## GeO₂ (germanium dioxide) [Pccn]
MACE-MPA-0 (machine-learned potential) results
unit cell volume: 397.2 Å³
number of atoms in the cell: 24
volume per atom: 16.55 Å³

## Ca₃Sn₂Te₄ [R3̄m]
DFT-r2SCAN results
unit cell volume (hexagonal axes, 27 atoms): 949.6 Å³

## Rh2PtCu3 [Pm]
r2SCAN+SOC results
unit cell volume (6 atoms): 77.99 Å³

## InGa2As2P [P3m1]
DFT-PBEsol results
unit cell volume (12 atoms): 282.9 Å³

## KBa2Bi5O12 [P1]
DFT-r2SCAN results
unit cell volume: 328.8 Å³
number of atoms in the cell: 20

## BaSb2 [Cmmm]
DFT-PBE results
unit cell volume (6 atoms): 222.5 Å³

## ordered TiP₀.₂₅Sb₀.₇₅ [Cmmm]
PET-OMat-S (machine-learned potential) results
unit cell volume (16 atoms): 324.2 Å³
volume per atom: 20.26 Å³

## TlCu₂Br₃ [Cmcm]
r2SCAN+rVV10 results
unit cell volume (Z = 4): 624.2 Å³

## PbS (lead sulfide) [P6₃mc]
PET-OMAD-S (machine-learned potential) results
unit cell volume (Z = 2): 104.5 Å³

## fluorcaphite (SrCa₄(PO₄)₃F)
DFT-r2SCAN results
unit cell volume: 534.7 Å³
number of atoms in the cell: 42
volume per atom: 12.73 Å³

## Nb₂CoIr [P4/mmm]
DFT (LDA) results
unit cell volume: 57.42 Å³
number of atoms in the cell: 4

## ordered AuAlSe₀.₅S₁.₅ [C2]
HSEsol results
unit cell volume: 334.7 Å³
number of atoms in the cell: 16

## Ba₂Sn [Pnma]
DFT-PBEsol results
unit cell volume: 503.4 Å³
number of atoms in the cell: 12

## CsGeO₆I [P312]
AM05 results
unit cell volume: 157.4 Å³
number of atoms in the cell: 9

## Cu2RuTe3 [Pca21]
r2SCAN+rVV10 results
unit cell volume (Z = 4): 476.9 Å³
volume per atom: 19.87 Å³

## TaNb5N6 [P3m1]
MACE-MPA-0 (machine-learned potential) results
unit cell volume: 154.8 Å³
number of formula units Z: 1